Calculated properties

crystal; symmetry; method; unit-cell volume (Z = 1) [Å³]
Gd₄LuSc₃O₁₂; P-1; SevenNet-l3i5 (machine-learned potential); 261.6